r2SCAN predicts that LaRuGa4 in Cmcm has a states at the Fermi level per eV per atom of its element (La 5d) of 0.48, a states at the Fermi level per eV per atom of its element (La 4f) of 0.078, a states at the Fermi level per eV per atom of its element (Ru 4d) of 0.79, a states at the Fermi level per eV per atom of its element (Ga 4s) of 0.035 and a states at the Fermi level per eV per atom of its element (Ga 4p) of 0.26.